AgInAlSe4 (I-4, tetragonal) was studied in r²SCAN+rVV10, where its E_form equals -0.55 eV/atom.
Ti2Ni2PdPtAl2 (P-4m2, tetragonal) was studied in r2SCAN meta-GGA, where its CIELAB lightness L* equals 74, its CIELAB a* (+ red, − green) equals -2, its CIE b* equals -2 and its CIELAB chroma C* equals 2.
V4GaGe (P4/mmm, tetragonal) was studied in r2SCAN meta-GGA, where its V/N equals 13.6 Å³/atom.
Within HSE06+SOC, the MgS–ZnxCd1−xS (x = 0.4375) heterointerface, pseudomorphic on ZnSe(001) is found to have a ΔEc (Zn0.4375Cd0.5625S relative to MgS) of -1.114 eV, a ΔEv (MgS relative to Zn0.4375Cd0.5625S) of -0.911 eV, a computed Eg(MgS) of 4.539 eV and a computed Eg(Zn0.4375Cd0.5625S) of 2.514 eV.
Ti2CoIr (Fm-3m, cubic) was studied in r2SCAN meta-GGA, where its elastic stiffness C11 equals 293 GPa, its elastic stiffness C12 equals 156 GPa and its elastic stiffness C44 equals 102 GPa.
Within r2SCAN meta-GGA, Fr2KZrOF5 (I4mm, tetragonal) is found to have a V/N of 20.6 Å³/atom.
Within r2SCAN meta-GGA, LiPtAl2 (Fm-3m, cubic) is found to have an incompressibility of 137 GPa.
Within r2SCAN meta-GGA, ordered In0.5Ga0.5N (I-42d, tetragonal) is found to have an E_form of -0.34 eV/atom.